Computed values

Formula  Space group  Theory  Calculated smallest valence-to-conduction band separation at the same k-point [eV]
MoCaTeO6  P-42_1m, tetragonal  r2SCAN+U  3.63